Computed values

Compound	Space group	Theory	Result
ZrMo3N4	P-3m1	PET-MAD-S 1.6 (machine-learned potential)	volume of the conventional unit cell (Z = 1) 84.54 Å³
Au2Cu3InSn6	R-3	r2SCAN meta-GGA	volume of the conventional unit cell (hexagonal axes) 777.0 Å³; number of atoms in the cell 36
(NO2)BrF6	Cm	PBE+D3	volume of the conventional unit cell (Z = 2) 319.8 Å³
Cu2TeS	R3m	r2SCAN meta-GGA	volume of the conventional unit cell (hexagonal axes) 248.0 Å³; number of atoms in the cell 12
C10H15N3S8	P1	HSE06+D3	volume of the conventional unit cell (36 atoms) 467.2 Å³
Cs4NbPtF12	P-3m1	DFT (PBE)	volume of the conventional unit cell (Z = 1) 386.6 Å³; volume per atom 21.48 Å³
VNiAg	Imm2	DFT (PBEsol)	volume of the conventional unit cell (Z = 2) 78.91 Å³; volume per atom 13.15 Å³
In3GaTe2Se2	C2	MACE-MPA-0 (machine-learned potential)	volume of the conventional unit cell 511.0 Å³; number of formula units Z 2